We ran derived from the RPA on the volume (on r2SCAN's orbitals) on ThRuSi3 (thorium ruthenium silicide) (No. 107) and found that its Th mass concentration at the RPA equilibrium volume is 4.36 g/cc.